When orthorhombic AuTaS3 in No. 62 is calculated with HSE06 hybrid DFT, the theoretical energy gap is 0.96 eV.
When monoclinic KNdPdO3 in No. 12 is calculated with GW (G₀W₀@r2SCAN) (remark: 4f levels left out), the theoretical energy gap is 2.32 eV.
When wurtzite-stannite copper zinc germanium sulfide in No. 31 is calculated with HSE06 hybrid DFT, the theoretical energy gap is 1.78 eV. Measurements on it find a band gap of 2.25 eV (wurtz-stannite, direct).
We ran HSE06 hybrid DFT on a randomly mixed alloy of Zn0.75Mg0.25Al2O4 in No. 227 and found that its theoretical energy gap is 6.22 eV.
When cubic Li2BeSn in No. 216 is calculated with HSE06 hybrid DFT, the theoretical energy gap is 0.31 eV.
We ran HSE06 hybrid DFT on anti-Ruddlesden–Popper Ca4As2O in I4/mmm and found that its theoretical energy gap is 1.93 eV.
We ran HSE06 hybrid DFT on trigonal RbMo(SO4)2 in No. 147 and found that its theoretical energy gap is 3.96 eV.
We ran evGW0@r2SCAN on monoclinic Ti3Ni3PtAs4 in No. 8 and found that its theoretical energy gap is 0.90 eV.